Simulation summary

| compound | symmetry | method | volume-normalized absorption cross section of a small nanosphere in water (400–700 nm) [μm²/μm³] | volume-normalized absorption cross section of a small nanosphere in water (700–1350 nm) [μm²/μm³] |
|---|---|---|---|---|
| Fe5Sn | P-3m1 | r2SCAN | 17 | 5.4 |
| Mg3HfZn4 | I4/mmm | r2SCAN | 12 | 4.0 |
| TaNi3 | P21/m | r2SCAN | 8.2 | 3.3 |
| Pd3Ag2Zn | Cmmm | r2SCAN | 21 | 5.5 |